With DFT-r2SCAN, we obtain for chalcopyrite AgGaS2 (I-42d) a total spin moment per formula unit of 0.00 μB. Calculations on monoclinic Ir₂Y₂Si (C2/c) with DFT-r2SCAN yield a total magnetization per formula unit of 0.00 μ_B. With r2SCAN+rVV10, we obtain for tetragonal Bi₂CdPt₂Lu (I-42d) a magnetic moment per formula unit of 0.00 μB. Calculations on monoclinic ZnAg₃F₆ (P2₁/c) with DFT-r2SCAN (remark: the magnetic order is undecided) yield a total spin moment of 1.0 μB/formula unit. With r2SCAN+rVV10, we obtain for Mg2RuH6 (Fm-3m) a magnetic moment per formula unit of 0.00 μB. With rev-vdW-DF2, we obtain for B2 CoFe (Pm-3m) a net magnetic moment of 4.42 μB/formula unit. With DFT-r2SCAN, we obtain for orthorhombic WSrRb₂O₅ (Cmcm) a net magnetic moment of 0.00 μB per formula unit. Calculations on 2H-MoTe₂ (P6₃/mmc) with r2SCAN+D4 yield a net moment per formula unit of 0.00 μB. With DFT-r2SCAN, we obtain for monoclinic PtNi₃Si₄ (Pm) a magnetic moment of 0.00 μB/formula unit. With DFT-r2SCAN, we obtain for HfZrFe4 (F-43m) a net moment per formula unit of 7.25 μB. Calculations on CuZn3O4 (C2/m) with DFT-r2SCAN (remark: another spin order may be lower) yield a total spin moment of 1.00 μB per formula unit. Calculations on tetragonal Zn₄BaGeAs₂ (P4/mmm) with DFT-r2SCAN yield a magnetic moment per formula unit of 0.00 μB. With WC, we obtain for Al2MnCu (P4/mmm) (remark: other calculations of this phase find no net moment) a magnetic moment of 2.17 μB/formula unit. Calculations on tetragonal AlMn₄Ti₅ (P4/m) with DFT-r2SCAN yield a magnetic moment of 2.72 μB/formula unit. With DFT-r2SCAN, we obtain for tetragonal Al₄Pd₅Hf (P4/mmm) a magnetic moment of 0.00 μB per formula unit. Calculations on tetragonal BaTbCuO₅B (P4bm) with DFT-r2SCAN (remark: 4f moments left out) yield a net magnetic moment of 0.00 μB per formula unit. Calculations on V₃K₂O₈ fresnoite with DFT-r2SCAN (remark: the magnetic order is undecided) yield a total spin moment of 1.00 μB per formula unit. With DFT-r2SCAN, we obtain for ScRh2CoB (P4/mmm) a net moment per formula unit of 1.01 μB. With r2SCAN+rVV10, we obtain for RhPtInSb (Pmma) a total magnetic moment of 0.00 μB per formula unit. Calculations on cubic Co₇Sc₄Ge₆ (Im-3m) with r2SCAN+rVV10 yield a total spin moment of 0.00 μB per formula unit. Calculations on triclinic Al₃FeNa₄O₈ (P1) with r2SCAN+U yield a magnetic moment per formula unit of 5.00 μB. With DFT-r2SCAN, we obtain for triclinic OsCuAcO₆ (P1) a total magnetization per formula unit of 0.00 μ_B. Calculations on tetragonal VHfO₄ (P-4m2) with TPSS (remark: another spin order may be lower) yield a total spin moment per formula unit of 1.00 μB. With r2SCAN+D4, we obtain for orthorhombic Ge₈AsTe (Cmc2₁) a total magnetization per formula unit of 0.00 μ_B. Calculations on triclinic Nb₂I₅Cl (P-1) with r2SCAN+rVV10 yield a magnetic moment of 0.00 μB per formula unit. With DFT-PBE, we obtain for monoclinic Ta₂CuSe₄ (Pm) a magnetic moment per formula unit of 0.00 μB. With DFT-r2SCAN, we obtain for rhombohedral PtNi (R-3m) a magnetic moment of 1.10 μB per formula unit. With rSCAN, we obtain for rhombohedral Cr₂Se₃ (R-3c) a magnetic moment per formula unit of 6.0 μB. Calculations on orthorhombic Nb₃NaO₆ (Immm) with DFT-r2SCAN yield a total spin moment of 0.00 μB/formula unit. Calculations on trigonal SnGe₆As (P-3m1) with r2SCAN+rVV10 yield a magnetic moment per formula unit of 0.00 μB. With DFT-PBEsol, we obtain for rhombohedral As₂FeAlO₆ (R3m) (remark: another spin order may be lower) a total magnetic moment per formula unit of 5.0 μB. With DFT-r2SCAN, we obtain for tetragonal ZnCaBa₂ (P4/mmm) a net magnetic moment of 0.1 μB per formula unit.